DFT results

[r2SCAN meta-GGA] orthorhombic LaNi2Al [Pmma]: reflectivity for light of wavelength 450 nm = 52 %, reflectivity for light of wavelength 550 nm = 52 %, reflectivity for light of wavelength 633 nm = 54 %, reflectivity for light of wavelength 650 nm = 54 %